HISS gives PbSi5C6 [Pmm2] (remark: without LO-TO splitting) an ω_max(Γ) of 938 cm^-1.
r2SCAN+rVV10 predicts that the (121) surface plane of ordered InTe₀.₇₅Se₀.₂₅ [P2/c] (top layer In₄Te₃Se, then In₄Te₃Se) has an isotropic part of the surface stress tensor (positive for tension) of 1.4 N/m.
r2SCAN meta-GGA gives neutral antisite Pb on the Ti sublattice (Pb_Ti) in Pb₃Ti₂SnO₉ [Pmm2] (30 atoms per supercell) a mean outward relaxation of the nearest neighbours around the defect of 0.145 Å and a maximum displacement of a host atom from its unrelaxed position of 0.252 Å.
r2SCAN meta-GGA gives CaMg₁₄Zr [P6̄m2] an occupation n_4d per Zr atom of 4.0 and a barycentre of the filled part of the Zr 4d band referenced to the Fermi energy of -1.08 eV.
r2SCAN+U+rVV10 predicts that C₄H₈CrO₅ [C2/c] has a heat of formation of -0.86 eV/atom.
r2SCAN+SOC predicts that a neutral Al-on-Mo antisite in MoAl12 [Im-3] (52-atom cell) has a DOS within ~0.4 eV of EF of 0.292 states/eV per atom.
rev-vdW-DF2 predicts that SrCaNBr [P2/m] has a heat of formation of -1.59 eV/atom.
rev-vdW-DF2 predicts that CaB₂F₈ [P3̄m1] (+1.6% biaxial strain in (0001), no Poisson relaxation) (remark: doubtful) has a hole effective mass (harmonic mean over directions) of 6.989 mₑ.